DFT results

melt-quenched amorphous Ge17Te19Se64 (at.%) by r2SCAN+rVV10 (remark: a learned potential made the glass) → density 4.540 g/cm³, Young's modulus 14.856 GPa, mean coordination 2.377, mean bond length 2.449 Å, formation energy -0.060 eV/atom
MnO6SrW [#149] by HSE06 → theoretical band gap 3.9 eV
ZrTaB4 [P6/mmm] by r²SCAN → reflectance (450 nm) 44 %, reflectance (550 nm) 55 %, reflectance (633 nm) 59 %, reflectance (650 nm) 61 %
O7PV3 [#160] by r2SCAN+U → energy above hull 20 meV/atom, density 3.82 g/cm³
CaIn4MgPd2 [#38] by r²SCAN → bulk modulus 73 GPa
F8Pb2Re [#2] by r2SCAN+rVV10 → energy above hull 0.0 meV/atom, cohesive energy 4.44 eV/atom, density 8.07 g/cm³, formation energy with spin-orbit coupling -2.433 eV/atom
Rb3Ce3CdS8 [R-3m] by r2SCAN+rVV10 → magnetic moment 0.1 μB per atom
C3SiTiV [#156], P = 1.5 GPa by HSE06 → lowest optical phonon at the zone centre (negative if imaginary) 111.3 cm⁻¹
O4TaTm [#13] by r²SCAN → rms displacement along one axis at 298 K (Tm) 0.062 Å, rms displacement along one axis at 298 K (Ta) 0.055 Å, rms displacement along one axis at 298 K (O) 0.075 Å
Cu2NiS3SiTe [#8] by HSE06 → volume 20 Å³ per atom
B2Cr2Ni [#127] by r²SCAN → magnetic moment 0.0 μB per atom
CuO6P2 [#15] by r²SCAN → elastic constant (C11) 51.7 GPa, elastic constant (C12) 34.3 GPa, elastic constant (C13) 38.6 GPa, elastic constant (C22) 169 GPa, elastic constant (C23) 57.8 GPa, elastic constant (C33) 114 GPa
CrI6Sb [#5] by r2SCAN+U+rVV10 shifted to the HSE06 gap → refractive index at 589 nm (nearly perpendicular to the ab plane) 2.94, refractive index at 589 nm (along b) 3.11, refractive index at 589 nm (at 3° from a) 3.12
Mg3SnSe2Te2 [P4/mmm] by HSE06 → theoretical band gap 0.0 eV
In3IrRhZr3 [#174] by r²SCAN → field gradient Vzz (In) -10.2 ×10²¹ V/m², field gradient's asymmetry (In) 0.55, quadrupole coupling size (In) 190 MHz, highest NQR line (In) 30.8 MHz
NiFeF4 [Pnc2] by r2SCAN+U shifted to the HSE06 gap → refractive index at 589 nm (along a) 1.58, refractive index at 589 nm (along b) 1.56, refractive index at 589 nm (along c) 1.58